Pt1 Rh1 Y2 [P4/mmm] | r2SCAN | ħω_p 5.82 eV | rms band velocity at the Fermi level 6.82 ×10⁵ m/s | product of resistivity and mean free path 11.0 ×10⁻¹⁶ Ω m² | minimum unscreened plasma frequency 5.64 eV | highest plasma frequency ω_p in any direction 6.15 eV | product of bulk resistivity and mean free path (ρ_0λ) along the optimal axis 10.5 ×10⁻¹⁶ Ω m²